Simulation summary

At the r2SCAN level, the 99Ru Mössbauer resonance in La₂Ru₂Si (space group #15) shows a chemical isomer shift of Ru relative to ruthenium metal of -0.14 mm/s, a signed quadrupole coupling constant (QCC) of Ru of 1.09 mm/s, a V_zz(Ru) of 14.1 ×10²¹ V/m² and an EFG asymmetry parameter η at the Ru site of 0.83.
At the r2SCAN level, the 99Ru Mössbauer resonance in Sc₁₀RuAl₃ (space group #194) shows a chemical isomer shift of Ru relative to ruthenium metal of 0.46 mm/s, a signed quadrupole coupling constant (QCC) of Ru of 1.11 mm/s, a V_zz(Ru) of 14.3 ×10²¹ V/m² and an EFG asymmetry parameter η at the Ru site of 0.00.
At the r2SCAN level, the 99Ru Mössbauer spectrum of RuRhGaSn (space group F-43m) shows a chemical isomer shift of Ru relative to ruthenium metal of -0.76 mm/s and a signed quadrupole coupling constant (QCC) of Ru of 0.00 mm/s.
According to r2SCAN, the 99Ru Mössbauer resonance in Zr₆RuIn₂ (space group #189) has a chemical isomer shift of Ru relative to ruthenium metal of 0.22 mm/s, a signed quadrupole coupling constant (QCC) of Ru of 1.26 mm/s, a V_zz(Ru) of 16.2 ×10²¹ V/m² and an EFG asymmetry parameter η at the Ru site of 0.00.
According to r²SCAN+rVV10, the 99Ru Mössbauer spectrum of RuBi4Cl2 (space group I4/m) has a chemical isomer shift of Ru relative to ruthenium metal of -0.55 mm/s, a signed quadrupole coupling constant (QCC) of Ru of -0.29 mm/s, a V_zz(Ru) of -3.72 ×10²¹ V/m² and an EFG asymmetry parameter η at the Ru site of 0.00.
According to r2SCAN, the 99Ru Mössbauer resonance in Sc₂RuRh (space group #123) has a chemical isomer shift of Ru relative to ruthenium metal of -0.11 mm/s, a signed quadrupole coupling constant (QCC) of Ru of 0.18 mm/s, a V_zz(Ru) of 2.34 ×10²¹ V/m² and an EFG asymmetry parameter η at the Ru site of 0.00.
At the r2SCAN level, the 99Ru Mössbauer resonance in MnCoRuGa (space group #216) shows a chemical isomer shift of Ru relative to ruthenium metal of -0.26 mm/s, a signed quadrupole coupling constant (QCC) of Ru of -0.18 mm/s, a V_zz(Ru) of -2.27 ×10²¹ V/m² and an EFG asymmetry parameter η at the Ru site of 0.00.
According to r2SCAN, the 99Ru Mössbauer resonance in C15 NpRu₂ has a chemical isomer shift of Ru relative to ruthenium metal of 0.16 mm/s, a signed quadrupole coupling constant (QCC) of Ru of -0.53 mm/s, a V_zz(Ru) of -6.80 ×10²¹ V/m² and an EFG asymmetry parameter η at the Ru site of 0.00.